With r2SCAN, we obtain for hexagonal BPt2Sr (P6222, #180) an E above hull of 42 meV/atom, an atomization energy per atom of 5.62 eV atom⁻¹, a DOS(EF) of 0.48 per eV per atom, a Sommerfeld constant without mass enhancement of 4.56 mJ/(mol K²), a ρ of 11.64 g cm⁻³ and a ΔEf with SOC of -0.739 eV atom⁻¹.
Calculations on orthorhombic Fe10HfY (Pmmm, #47) with r2SCAN yield an E above hull of 73 meV/atom, an atomization energy per atom of 4.76 eV atom⁻¹, a DOS(EF) of 0.53 per eV per atom, a Sommerfeld constant without mass enhancement of 14.9 mJ/(mol K²), a ρ of 8.00 g cm⁻³ and a ΔEf with SOC of 0.000 eV atom⁻¹.
Calculations on orthorhombic CoGe2Y (Immm, #71) with r2SCAN yield an E above hull of 16 meV/atom, an atomization energy per atom of 4.76 eV atom⁻¹, a DOS(EF) of 0.34 per eV per atom, a Sommerfeld constant without mass enhancement of 3.20 mJ/(mol K²) and a ρ of 7.03 g cm⁻³.
With r2SCAN, we obtain for tetragonal AuGePd2Sr (P4/nmm, #129) an E above hull of 43 meV/atom, an atomization energy per atom of 4.12 eV atom⁻¹, a DOS(EF) of 0.38 per eV per atom, a Sommerfeld constant without mass enhancement of 4.45 mJ/(mol K²), a ρ of 9.35 g cm⁻³ and a ΔEf with SOC of -0.664 eV atom⁻¹.
With r2SCAN, we obtain for hexagonal AlSn3Ti5 (P63/mcm, #193) an E above hull of 0.0 meV/atom, an atomization energy per atom of 4.52 eV atom⁻¹, a DOS(EF) of 0.61 per eV per atom, a Sommerfeld constant without mass enhancement of 13.05 mJ/(mol K²), a ρ of 6.32 g cm⁻³ and a ΔEf with SOC of -0.434 eV atom⁻¹.
Calculations on monoclinic Bi3Ca2Pd2 (C2/m, #12) with r2SCAN+rVV10 yield an E above hull of 131 meV/atom, an atomization energy per atom of 3.58 eV atom⁻¹, a DOS(EF) of 0.44 per eV per atom, a Sommerfeld constant without mass enhancement of 7.21 mJ/(mol K²), a ρ of 8.59 g cm⁻³ and a ΔEf with SOC of -0.553 eV atom⁻¹.
With r2SCAN, we obtain for Er5Si4 (P21/c) an E above hull of 18 meV/atom, a DOS(EF) of 0.44 per eV per atom, a Sommerfeld constant without mass enhancement of 9.36 mJ/(mol K²), a ρ of 7.80 g cm⁻³ and a net magnetic moment excluding 4f moments of 0.32 μB per formula unit. As measured, Er5Si4 (Pnma) has a density of 7.983 g/cm³ (X-ray).
Calculations on tetragonal La15Mg4Y (P4/mmm, #123) with r2SCAN yield an E above hull of 35 meV/atom, an atomization energy per atom of 3.52 eV atom⁻¹, a DOS(EF) of 1.14 per eV per atom, a Sommerfeld constant without mass enhancement of 53.6 mJ/(mol K²) and a ρ of 5.42 g cm⁻³.
Calculations on monoclinic ScSi2 (C2/m, #12) with r2SCAN yield an E above hull of 103 meV/atom, an atomization energy per atom of 4.93 eV atom⁻¹, a DOS(EF) of 0.25 per eV per atom, a Sommerfeld constant without mass enhancement of 1.74 mJ/(mol K²) and a ρ of 3.21 g cm⁻³.
With r2SCAN, we obtain for orthorhombic AlDy2 (Pnma, #62) an E above hull of 0.0 meV/atom, a DOS(EF) of 0.75 per eV per atom, a Sommerfeld constant without mass enhancement of 5.28 mJ/(mol K²) and a ρ of 7.47 g cm⁻³.
Calculations on rhombohedral CrS2 (R-3m, #166) with r2SCAN+rVV10 yield an E above hull of 150 meV/atom, an atomization energy per atom of 4.03 eV atom⁻¹, a DOS(EF) of 0.53 per eV per atom, a Sommerfeld constant without mass enhancement of 3.72 mJ/(mol K²) and a ρ of 3.56 g cm⁻³.
With r2SCAN+rVV10, we obtain for monoclinic CuKSnTe3 (P21/m, #11) an E above hull of 36 meV/atom, an atomization energy per atom of 3.14 eV atom⁻¹, a DOS(EF) of 0.10 per eV per atom, a Sommerfeld constant without mass enhancement of 1.44 mJ/(mol K²), a ρ of 5.28 g cm⁻³ and a ΔEf with SOC of -0.463 eV atom⁻¹.
Calculations on tetragonal BiMg4 (I4/m, #87) with r2SCAN yield an E above hull of 104 meV/atom, an atomization energy per atom of 1.88 eV atom⁻¹, a DOS(EF) of 0.33 per eV per atom, a Sommerfeld constant without mass enhancement of 3.85 mJ/(mol K²), a ρ of 4.25 g cm⁻³ and a ΔEf with SOC of -0.039 eV atom⁻¹.
With r2SCAN, we obtain for monoclinic In8La3Ni3 (C2/m, #12) an E above hull of 75 meV/atom, an atomization energy per atom of 3.66 eV atom⁻¹, a DOS(EF) of 0.52 per eV per atom, a Sommerfeld constant without mass enhancement of 17.2 mJ/(mol K²) and a ρ of 7.83 g cm⁻³.
Calculations on orthorhombic Ag2Au5Sb (Cmmm, #65) with r2SCAN yield an E above hull of 79 meV/atom, an atomization energy per atom of 3.16 eV atom⁻¹, a DOS(EF) of 0.29 per eV per atom, a Sommerfeld constant without mass enhancement of 5.36 mJ/(mol K²), a ρ of 14.9 g cm⁻³ and a ΔEf with SOC of 0.026 eV atom⁻¹.
With r2SCAN, we obtain for hexagonal CaCuMg (P-62m, #189) an E above hull of 28 meV/atom, an atomization energy per atom of 2.66 eV atom⁻¹, a DOS(EF) of 0.53 per eV per atom, a Sommerfeld constant without mass enhancement of 3.75 mJ/(mol K²) and a ρ of 3.13 g cm⁻³.